DFT results

1. CaMn2Sb2 [P-3m1], transition: Néel: r2SCAN linear response paramagnetic Curie temperature θ_p from linear-response theory -1260 K